- MnFeS2 (P-4m2), at 600 K: r²SCAN+rVV10 cubic anharmonic force as a percentage of the harmonic force at classical thermal displacements 29, four-phonon share of heat-carrying phonon scattering in per cent 27, percentage of κ_lat carried by phonon coherences 3
- marcasite-type ruthenium dinitride, at 600 K: r²SCAN cubic anharmonic force as a percentage of the harmonic force at classical thermal displacements 21, four-phonon share of heat-carrying phonon scattering in per cent 10, percentage of κ_lat carried by phonon coherences 2